First-principles data

Q: What does r2SCAN+rVV10 give for Mn₂RaSb₂ [I4/mmm]?
A: The energy above the convex hull is 0.0 meV atom⁻¹, the atomization energy per atom is 3.55 eV/atom, the density is 6.71 g/cm³ and the ΔEf with SOC is -0.708 eV/atom.

Q: What does r2SCAN+U give for BaNi₂O₈V₂ [R3̄]?
A: The energy above the convex hull is 0.0 meV atom⁻¹ and the density is 4.88 g/cm³.

Task: estimate the r²SCAN result for CaPbGa4O8 [Imm2].
Answer: energy above the convex hull 19 meV atom⁻¹, atomization energy per atom 4.92 eV/atom, density 5.69 g/cm³ and ΔEf with SOC -2.112 eV/atom

Task: estimate the r2SCAN+rVV10 result for C₁₂H₁₂Ag₂N₈Zn [P4̄2₁c].
Answer: energy above the convex hull 181 meV atom⁻¹, atomization energy per atom 4.79 eV/atom and density 2.40 g/cm³